{"formula": "CaHfN2", "sg": "I-42d", "xc": "MACE-MPA-0+D3(BJ) (machine-learned potential)", "remark": "doubtful: it relaxed to a cell whose proportions differ from the given one's by over 8%", "average volume per atom [Å3/atom]": 16.4}
{"formula": "Y3ScS4", "sg": "Cmmm", "xc": "DFT-r2SCAN", "shortest Sc–S bond length [Å]": 2.67, "shortest Y–S bond length [Å]": 2.73}
{"formula": "ThNI", "sg": "P4/nmm", "case": "nitrogen antisite on the iodine site (N_I)", "xc": "r2SCAN+rVV10 with HSE06 band edges", "emission FWHM at 300 K for hole capture in charge state -2 [eV]": 0.52}
{"formula": "Mg4ZnO5", "sg": "C2/m", "xc": "GW (G0W0@r2SCAN)", "calculated energy band gap [eV]": 6.48}